First-principles data

## SmRu2Ge2 (I4/mmm), (101) surface, ending in half a plane of Sm over Ru
r2SCAN results
tensile surface stress averaged over directions: 0.5 N/m

## Mg₄Co₇As₆ (Im-3m, #229)
r2SCAN results
field gradient Vzz (Mg): 2.53 ×10²¹ V/m²
field gradient's asymmetry (Mg): 0.02
quadrupole coupling size (Mg): 12.2 MHz
highest NQR line (Mg): 3.66 MHz
field gradient Vzz (As): 1.40 ×10²¹ V/m²
field gradient's asymmetry (As): 0.85

## TlCdMoF₇ (Cmcm, #63)
r2SCAN+U results
electron density of states mass: 3.1 m_e
effective density of conduction states at 300 K: 1.4e+20 per cm³
distance to the next conduction band of its spin: 0.00 eV
distance to the conduction bottom of the other spin: 0.61 eV
hole mass: 12 m_e
hole density of states mass: 8.7 m_e

## LaLuO₃/LaScO₃, coherently strained to (001)-oriented BaSnO₃
a dielectric-dependent hybrid+SOC results
hole barrier from the first layer into the second: 0.273 eV
calculated first layer's gap: 6.608 eV
calculated second layer's gap: 6.044 eV

## CaPS3 (R-3)
r2SCAN+D3(BJ) results
electron effective mass: 0.92 electron masses

## Zr4Al (I4/m), (110) surface, 14.9 Å film
r2SCAN+SOC results
remark: doubtful: it includes the strain energy of another functional's geometry
surface energy: 2.07 J/m²

## hexagonal La2O3 (P-3m1), +3.6% shear strain between [0001] and [1-100]
HSE06 results
calculated smallest direct gap: 5.430 eV
energy relative to the unstrained cell: 4.307 meV/atom
shear stress: 2.340 GPa
lab value: La2O3 (C-form, Ia-3): optical gap = 5.6 eV (film, onset of strong absorption, UV absorption edge)

## BaRhSb (P2₁3, #198)
r2SCAN+rVV10 results
mean Bader basin volume (Ba): 28.6 Å³
mean Bader basin volume (Rh): 26.5 Å³
mean Bader basin volume (Sb): 31.1 Å³

## Rb₄I₃BrF₄ (Amm2, #38), +1% uniaxial strain along [001]
WC results
calculated smallest direct gap: 1.509 eV

## Mn₃O₄F₂ (P-1, #2)
r2SCAN+U results
gap slope with pressure: 2.1 meV/GPa
calculated gap slope with log volume: -0.39 eV
log moment slope with log volume: 0.33
hydrostatic bulk modulus: 186 GPa

## Ti6GaC3 (P21/m)
r2SCAN+DMFT at 600 K with a fixed double counting, paramagnetic results
paramagnet's gap by DMFT: 0.0 eV
mass enhancement by DMFT: 1.13
electronic heat capacity coefficient γ by DMFT, per formula unit: 15.4 mJ/(mol K²)
largest instantaneous local moment along one axis by DMFT: 1.57 μB
paramagnet's largest lasting local moment along one axis by DMFT: 0.10 μB

## BaCaSn₂ (P2₁/m, #11), (001) facet
r2SCAN results
surface energy: 0.35 J/m²

## KBrCl2 (R-3m)
r2SCAN results
hole mass (harmonic mean over directions): 1.811 m_e
shear modulus (Hill average): 3.98 GPa
Young's modulus (Hill average): 10.96 GPa
elastic constant C11: 19.93 GPa
elastic constant C12: 14.85 GPa

## Ca3Se2S (P-3m1), at 300 K
r2SCAN+rVV10 results
lattice thermal conductivity (a): 10 W/(m K)
lattice thermal conductivity (b): 10 W/(m K)
lattice thermal conductivity (c): 8.7 W/(m K)

## InGaAs₂(110)–W interface
r2SCAN results
interface energy: 1.91 J/m²

## MgAg₅Al₂ (I4/mmm, #139)
r2SCAN results
wavelength (dip in reflectance): 690 nm
reflectance (dip in reflectance): 60 %

## Ca₂Zn₃La (P4/mmm, #123)
PBEsol results
bulk modulus: 41 GPa

## K2Zn3O4 (C2/c)
r2SCAN results
mean on site force constant (K): 48 N/m
mean on site force constant (Zn): 177 N/m
mean on site force constant (O): 160 N/m

## Bi₄SeSTe₄ (C2/m, #12), C2/m order with 67% unlike pairs
rev-vdW-DF2 results
formation energy: -0.27 eV per atom

## MgYCuP2 (P3m1)
r2SCAN results
lattice constant a: 4.022 Å
lattice constant c: 6.736 Å
density: 4.200 g/cm³
mean distance to the nearest neighbour: 2.520 Å
mean distance from P to its 7 nearest neighbours: 2.652 Å

## antiperovskite Mn₃ZnN (Pm-3m, #221)
r2SCAN+SOC results
density of states within about 0.2 eV of the Fermi level: 0.349 states/eV per atom
largest spin moment on one atom: 3.500 μB
largest orbital moment on one atom, in size: 0.006 μB
lab value: ordered moment = 0.617 μB (cubic, for Mn, 4.2 K, Mn I site)

## SrSnGeO₅ (P-1, #2)
HSE06 results
calculated least direct gap: 4.52 eV

## Sr3Mg2Cu2Sb4 (P-3m1), holes
HSE06+SOC results
highest power factor over relaxation time (300 K): 2.6 ×10¹⁰ W/(m K² s)
highest power factor over relaxation time (600 K): 6.0 ×10¹⁰ W/(m K² s)
highest power factor over relaxation time (900 K): 12 ×10¹⁰ W/(m K² s)

## Nb₃GaC (Cmcm, #63)
r2SCAN results
elastic constant (C44): 107 GPa
elastic constant (C55): 124 GPa
elastic constant (C66): 155 GPa

## Na₃FeN₂ (Ia-3, #206)
r2SCAN results
density: 3.34 g/cm³
energy above competing phases: 173 meV/atom
cohesive energy: 2.88 eV/atom

## Hf₄ZrN₆ (Cmcm, #63)
r2SCAN results
plasma frequency: 3.49 eV
rms Fermi velocity: 4.93 ×10⁵ m/s
resistivity times mean free path: 21.4 ×10⁻¹⁶ Ω m²
lowest plasma frequency: 2.48 eV
highest plasma frequency: 4.59 eV
resistivity times mean free path along best axis: 13.4 ×10⁻¹⁶ Ω m²

## IrN₂ (P2₁/c, #14)
r2SCAN results
rms displacement along one axis (N, 0 K): 4.4 pm
rms displacement along one axis (N, 300 K): 5.1 pm
rms displacement along one axis (Ir, 0 K): 2.1 pm
rms displacement along one axis (Ir, 300 K): 3.6 pm

## MoRhPt₂ (I-4m2, #119)
r2SCAN results
colour CIELAB (L*): 87
colour CIELAB (a*): 1
colour CIELAB (b*): 0.00
colour CIELAB (C*): 1

## double perovskite Sr₂YTaO₆, interstitial hydrogen atom
HSE06 results
transition level above valence band (+1/-1): 4.27 eV
transition level below conduction band (+1/-1): 1.20 eV

## AgBiF₄ (P4/mmm, #123), (100) facet, half a plane of BiF₂ termination above AgF₂
r2SCAN results
surface energy: 0.43 J/m²

## La5Ru2Ga (I4/mcm)
r2SCAN results
absorption of a small sphere in water (400 to 700 nm): 14 μm²/μm³
absorption of a small sphere in water (700 to 1350 nm): 3.7 μm²/μm³

## Ca₂IrGa₃ (R-3m, #166)
r2SCAN results
permittivity at 633 nm (ε1): -8.1
permittivity at 633 nm (ε2): 14